| compound | space group | functional | result |
|---|---|---|---|
| BiCa2NSr | No. 51 | r²SCAN | cell volume V (Z = 2) 250.6 Å³; volume per atom 25.06 Å³ |
| LuMgTiH7 | P-3 | r2SCAN+rVV10 | conventional cell volume (60 atoms) 495.0 Å³ |
| AlN2Sc | No. 166 | PET-MAD-S 1.6+D3(BJ) (machine-learned potential) | unit cell volume (hexagonal axes) 115.5 Å³; number of atoms in the cell 12 |
| aluminum monophosphide | No. 39 | r2SCANh | unit-cell volume 520.8 Å³; number of formula units Z 12 |
| disodium peroxide | No. 189 | SCAN | unit cell volume 142.9 Å³; number of formula units Z 3 |
| Sc4SbTe3 | I4/mmm | r²SCAN | conventional cell volume (16 atoms) 408.2 Å³ |
| Al2BiAs | I-42d | r2SCAN+rVV10 | unit-cell volume (Z = 4) 429.4 Å³ |
| CaO6Sn2Sr | No. 225 | GGA-PBEsol | volume of the conventional unit cell 527.2 Å³; number of formula units Z 4 |
| CuNi | No. 221 | r²SCAN | conventional cell volume 21.83 Å³; number of atoms in the cell 2 |
| Ba2CuO3 | No. 71 | HSE | unit-cell volume (Z = 2) 203.8 Å³ |
| AlCuLi2P2 | No. 115 | HSE | unit cell volume 89.64 Å³; number of atoms in the cell 6 |
| As7B3Ga4 | No. 160 | HSE | volume of the unit cell (hexagonal axes, Z = 3) 787.4 Å³ |
| Co3CuZr8 | No. 21 | GGA-PBEsol | unit cell volume 425.6 Å³; number of formula units Z 2 |
| tetragonal lanthanum carbide | No. 139 | PET-OMat-S (machine-learned potential) | unit-cell volume 102.6 Å³; number of atoms in the cell 6 |
| AgCaSb | No. 216 | B1WC | unit cell volume (12 atoms) 303.6 Å³ |
| Al2Rh | No. 63 | r2SCAN+SOC | unit cell volume 168.0 Å³; number of formula units Z 4 |
| tetragonal TlS | I4/mcm | GGA-PBEsol | unit cell volume 405.0 Å³; number of formula units Z 8 |
| rocksalt aluminium arsenide | - | PET-MAD-S 1.6 (machine-learned potential) | cell volume (8 atoms) 146.5 Å³ |
| Gd3MoO7 | No. 19 | r2SCAN+U | cell volume 591.4 Å³; number of atoms in the cell 44 |
| PbS2 | Pnnm | TM | cell volume V (Z = 2) 164.8 Å³ |
| Ga4Ge3 | C2/c | r²SCAN | volume of the unit cell (Z = 16) 2389 Å³ |
| O4WY | No. 88 | GGA-PBEsol | unit cell volume 292.1 Å³; number of atoms in the cell 24 |
| CoFeP2Pd2 | No. 115 | r²SCAN | cell volume V 75.06 Å³; number of atoms in the cell 6; volume per atom 12.51 Å³ |
| B4GeTaTi2 | No. 156 | r²SCAN | unit cell volume (8 atoms) 84.88 Å³ |
| As5Cd4P3 | No. 1 | SevenNet-l3i5 (machine-learned potential) | conventional cell volume (12 atoms) 327.0 Å³ |
| BiNbO6Sr2 | No. 12 | SevenNet-0 (machine-learned potential) | conventional cell volume (20 atoms) 304.9 Å³; volume per atom 15.25 Å³ |
| Co6MoW | No. 123 | PET-OMat-S (machine-learned potential) | unit cell volume 92.22 Å³; number of formula units Z 1 |
| LiPF6 | Fm-3m | LDA | conventional cell volume (Z = 4) 360.1 Å³ |
| ScAl3O6 | Cc | r²SCAN | conventional cell volume 400.0 Å³; number of formula units Z 4 |
| FO3SSb | No. 11 | WC | volume of the conventional unit cell 206.1 Å³; number of formula units Z 2 |
| dipotassium tritelluride | No. 62 | r2SCAN+rVV10 | unit cell volume (Z = 4) 736.0 Å³; volume per atom 36.80 Å³ |
| AlBN2 | No. 38 | LDA | cell volume V 241.4 Å³; number of formula units Z 6 |